Simulation summary

WC gives rhombohedral IrRbS$_2$ (R-3m) a volume of the conventional unit cell (hexagonal axes) of 246.5 Å³ and a number of formula units Z of 3.

r2SCAN+U gives tetragonal F6MoRb2 (I4/mmm, #139) a cell volume V (Z = 2) of 326.7 Å³.